{"formula": "Sn2Ba3O7", "sg": "I4/mmm", "case": "temperature: 300", "xc": "HSE06 hybrid DFT", "lattice thermal conductivity along the most conductive direction at 300 K from the Boltzmann transport equation with HSE06 [W m-1 K-1]": 5.67, "average lattice thermal conductivity without isotope scattering at 300 K from the Boltzmann transport equation using HSE06 [W m-1 K-1]": 4.77, "fractional four-phonon scattering rate Γ4/Γ_tot of heat-carrying phonons at 300 K from the HSE06 Boltzmann transport equation (BTE) [%]": 10.5, "Λ at κ_cum/κL = 0.5 (HSE06 phonon BTE, 300 K) [nm]": 27.6, "κ_lat (a axis, 300 K, HSE06 BTE) [W m-1 K-1]": 5.67, "κph,b (300 K, HSE06 BTE) [W m-1 K-1]": 5.67}
{"formula": "Ba3Pt7Au2", "sg": "R-3m", "xc": "r2SCAN meta-GGA", "Ba 5d PDOS at EF (states/eV/Ba atom)": 0.18, "Pt 5d PDOS at EF (states/eV/Pt atom)": 0.60, "Au 5d PDOS at EF (states/eV/Au atom)": 0.13}
{"formula": "Al4NAs3", "sg": "Amm2", "case": "+2% biaxial strain in the (010) plane", "xc": "GFN1-xTB (tight binding)", "remark": "doubtful: it relaxed to a cell whose proportions differ from the given one's by over 8%", "lowest zone-centre optic mode frequency (negative when imaginary) [cm^-1]": 29.75}
{"formula": "Nb3NiSe6 (0001)", "sg": "P6_322", "case": "terminated by half a layer of Ni over 3 Se", "xc": "r2SCAN meta-GGA", "local moment on the nickel atoms nearest the surface [Bohr magnetons]": 0.82}
{"formula": "C7H5CuN3O2", "sg": "Pnma", "xc": "r2SCAN+rVV10", "average volume per atom [Å^3/atom]": 10.3}
{"formula": "Al4PAs2Sb", "sg": "I-42m", "case": "+1% uniaxial strain along [100]", "xc": "PET-OMat-S (machine-learned potential)", "lowest zone-centre optic mode frequency (negative when imaginary) [cm^-1]": 86.33, "Tr(κL)/3 at 300 K [W m-1 K-1]": 30.64, "κL perpendicular to c at 300 K [W m-1 K-1]": 31.75, "κL,c(300 K) [W m-1 K-1]": 28.41, "Tr(κL)/3 at 300 K with zero isotopic mass variance [W m-1 K-1]": 31.02}
{"formula": "Y2MgMoO6", "sg": "P21/c", "xc": "r2SCAN meta-GGA", "bulk modulus K [GPa]": 173}
{"formula": "Pnma PtGe(011) on P-3m1 TiS2(0001)", "xc": "r2SCAN+rVV10", "remark": "this method failed a lab check: work of separation", "W_sep [J m⁻²]": 0.78}
{"formula": "TlEr2W2O12As", "sg": "C2/c", "xc": "PBE0", "remark": "4f levels left out", "computed bandgap energy [eV]": 6.35}
{"formula": "LaAlV2O8", "sg": "P-3m1", "xc": "r2SCAN meta-GGA", "me* [m_e]": 6.40}
{"formula": "double perovskite TaInSr2O6", "case": "In_Sr, in the growth that favours it most", "xc": "r2SCAN with HSE06 band edges", "defect formation energy E^f for a mid-gap Fermi level [eV]": 1.01}
{"formula": "HgMgTe2", "sg": "P3m1", "xc": "r2SCAN+rVV10", "vibrational free energy at 50 K [meV atom⁻¹]": 20, "vibrational free energy at 100 K [meV atom⁻¹]": 11, "vibrational free energy at 200 K [meV atom⁻¹]": -20, "vibrational free energy at 298 K [meV atom⁻¹]": -62, "vibrational free energy at 600 K [meV atom⁻¹]": -237, "vibrational free energy at 1000 K [meV atom⁻¹]": -527}